DFT results

* monoclinic Ca2HfTiAs4 in No. 10: r2SCAN meta-GGA zz component of the Hf electric-field-gradient tensor in its principal axis system -5.32 ×10²¹ V/m², quadrupole asymmetry parameter for hafnium 0.11, modulus of the hafnium nuclear quadrupole coupling e²Qq/h 434 MHz, position of the highest-frequency peak in the hafnium NQR spectrum 92.8 MHz, zz component of the Ti electric-field-gradient tensor in its principal axis system -1.25 ×10²¹ V/m², quadrupole asymmetry parameter for titanium 0.06
* rhombohedral Sr2YPd9 in No. 166: r2SCAN meta-GGA Y 4d electron count per atom (filled states) 1.6, occupied Y 4d band center relative to the Fermi level -2.57 eV, Pd 4d electron count per atom (filled states) 9.4, occupied Pd 4d band center relative to the Fermi level -2.59 eV
* tetragonal Y2ScP2 in No. 127: r2SCAN meta-GGA bulk modulus B_0 91 GPa
* monoclinic CaSc2Se4 in No. 10: r2SCAN meta-GGA VBM shift per unit temperature at 300 K excluding lattice expansion 0.13 meV/K, fixed-lattice zero-point renormalisation of the valence band edge 42 meV, phonon-induced shift of the valence band top at T = 300 K in a fixed cell 64 meV
* tetragonal CdZnGe2P4 in No. 82, missing Zn atom, in the growth that favours it most: r2SCAN with HSE06 band edges (remark: further charges may be stable) formation energy at the VBM for charge state +4 2.05 eV, formation energy at the VBM for charge state +3 2.01 eV, formation energy at the VBM for charge state +2 1.46 eV, formation energy at the VBM for charge state +1 1.73 eV, formation energy at the VBM for charge state 0 2.18 eV, formation energy at the VBM for charge state -2 3.17 eV
* orthorhombic SrGaP in No. 62: r2SCAN meta-GGA magnetic moment per atom 0.00 μB/atom
* monoclinic Y8FeGa2 in No. 12: r2SCAN meta-GGA zz component of the Fe electric-field-gradient tensor in its principal axis system -4.84 ×10²¹ V/m², quadrupole asymmetry parameter for iron 0.08, zz component of the Ga electric-field-gradient tensor in its principal axis system 2.40 ×10²¹ V/m², quadrupole asymmetry parameter for gallium 0.70, modulus of the gallium nuclear quadrupole coupling e²Qq/h 9.91 MHz, position of the highest-frequency peak in the gallium NQR spectrum 5.34 MHz
* tetragonal BaCa2MgO in No. 123: WC softest optical mode frequency at q = 0 (negative if unstable) 95.02 cm^-1
* rhombohedral BaMn(BO3)2 in No. 148: r2SCAN+U per-axis rms displacement of Ba atoms from equilibrium at 298 K 0.089 Å, per-axis rms displacement of Mn atoms from equilibrium at 298 K 0.064 Å, per-axis rms displacement of B atoms from equilibrium at 298 K 0.073 Å, per-axis rms displacement of O atoms from equilibrium at 298 K 0.089 Å
* Ba2AsBr in R-3m: r2SCAN+rVV10 Br 4p electron count per atom (filled states) 5.8, band center ε_4p − E_VBM of occupied Br states -4.19 eV
* tetragonal Ti2FeNiIr2Ga2 in No. 115: r2SCAN meta-GGA average volume of titanium atoms by Bader partitioning 9.0 Å^3, average volume of iron atoms by Bader partitioning 12.4 Å^3, average volume of nickel atoms by Bader partitioning 12.7 Å^3, average volume of iridium atoms by Bader partitioning 20.8 Å^3, average volume of gallium atoms by Bader partitioning 11.8 Å^3
* rhombohedral MgAcGeBr in No. 166, at 0.5 GPa: HSE06+D3(BJ) calculated E_gap 1.33 eV
* monoclinic K2TcI2Cl4 in No. 12: r2SCAN+rVV10 splitting between the top valence band and the next same-spin band 0.00 eV
* monoclinic Sc6GeAs2Te3 in No. 12: r2SCAN meta-GGA volume-normalised absorption cross-section of a small spherical particle in water over 400–700 nm 13 μm²/μm³, volume-normalised absorption cross-section of a small spherical particle in water over 700–1350 nm 6.1 μm²/μm³
* tetragonal VPdN2 in No. 122, on the lattice of MnPdN2: PBEsol+DMFT largest paramagnetic-state d-shell local moment at long times 0.141 Bohr magnetons, instantaneous d-shell moment (maximum over sites) 1.563 Bohr magnetons, quasi-particle mass in units of the bare band mass 1.191
* KNaS in Pnma: r2SCAN meta-GGA E_above_hull 0.0 meV/atom, E_coh 2.92 eV atom⁻¹, mass per unit volume 2.09 g/cm^3
* InF3 in R-3c: GW (G₀W₀@r2SCAN) calculated E_gap 8.56 eV; vs experiment: band gap 8.2 eV
* tetragonal La4Zn3Ge in No. 123: r2SCAN meta-GGA plasma frequency ω_p 2.59 eV, v_F,rms 2.71 ×10⁵ m/s, ρλ 22.6 ×10⁻¹⁶ Ω m², smallest intraband plasma frequency 2.35 eV, maximum plasma frequency 2.70 eV, resistivity scaling figure of merit ρλ for the best axis 20.5 ×10⁻¹⁶ Ω m²
* monoclinic Bi2GeO5 in No. 15, electrons: r2SCAN+SOC 900 K Seebeck coefficient when doped to 1e+18 carriers per cubic centimeter -683 μV K⁻¹, 900 K Seebeck coefficient when doped to 1e+19 carriers per cubic centimeter -484 μV K⁻¹, 900 K Seebeck coefficient when doped to 1e+20 carriers per cubic centimeter -287 μV K⁻¹, 900 K Seebeck coefficient when doped to 1e+21 carriers per cubic centimeter -97 μV K⁻¹
* tetragonal InVO4 in No. 141: r2SCAN meta-GGA E_above_hull 61 meV/atom, E_coh 5.29 eV atom⁻¹, mass per unit volume 5.20 g/cm^3; vs experiment: InVO4 (phase not stated): density 4.61 g/cm³ (crystalline phase)
* RbK2Zn2F7 in I4/mmm: r2SCAN meta-GGA E_above_hull 3 meV/atom, E_coh 3.81 eV atom⁻¹, mass per unit volume 4.02 g/cm^3
* Pb (110) grown on HfGeTe4 (010): r2SCAN+rVV10 minimum interfacial distance 3.07 Å, interface dipole (ID) -0.655 eV
* monoclinic CrCl3 in No. 12: optB86b-vdW formation energy from the elements -1.34 eV atom⁻¹; vs experiment: formation enthalpy -136.2 kcal/mol, or -1.477 eV/atom (violet form)
* orthorhombic ZrGeTeSe3 in No. 36: r2SCAN+rVV10 c_V(298 K) 0.269 J/(g K)
* BaIn2O4 in I4/mmm, on the lattice of SrIn2O4: r2SCAN+D3(BJ) elastic stiffness constant C13 127.1 GPa, elastic stiffness constant C33 336.9 GPa, elastic stiffness constant C44 27.62 GPa, ν_VRH 0.361
* orthorhombic CuCdPdO4 in No. 74: r2SCAN shifted to the HSE06 gap refractive index extrapolated to infinite wavelength 2.51, optical permittivity ε_opt 6.28, refractive index at 589 nm 2.73, long-wavelength birefringence 0.129, birefringence at 589 nm 0.127, direct optical absorption onset E_onset at 1 μm⁻¹ 2.61 eV
* tetragonal CaPd5Sn in No. 123: r2SCAN meta-GGA ħω_p (intraband, unscreened) 4.59 eV, lowest principal unscreened plasma frequency 4.46 eV, interband threshold energy E_ib 0.33 eV, localized surface plasmon resonance quality factor −ε_1/ε_2 at 633 nm 0.06, opaque-surface solar absorptance α_sol 44 %, visible light transmittance of a 10 nm film 25 %
* cubic KLi3U4S12 in No. 204: r2SCAN meta-GGA unsigned on-site spin magnetic moment (U, w/ SOC) 1.12 Bohr magnetons
* HfTi3C2As2 in P3m1, (11-20) surface, 6.4 Å film: r2SCAN meta-GGA average nearest-neighbor distance ⟨d_NN⟩ 2.189 Å, z_max − z_min of the slab's atomic positions 5.598 Å, minimum interatomic distance 2.036 Å
* V3S4 in P63/m, (11-20) surface, ending in half a plane of S over V: r2SCAN meta-GGA scalar surface stress ½ Tr f (positive if tensile) 1.4 N/m
* tetragonal WRuAl in No. 107: DFT (PBEsol) softest optical mode frequency at q = 0 (negative if unstable) 209.9 cm^-1, ρ_ph(300 K) in the ab plane 13.88 μΩ·cm, phonon resistivity ρ_ph parallel to c at T = 300 K 16.54 μΩ·cm, EPC constant λ 0.353, electronic MFP λ_e (T = 300 K) 10.52 nm
* triclinic C11H13N3O8 in No. 2: r2SCAN+SOC valence-band spin splitting 0.00 meV, VB spin-splitting coefficient α 0.00 eV Å, conduction-band spin splitting Δ_c 0.00 meV, spin-splitting coefficient α_CB 0.00 eV Å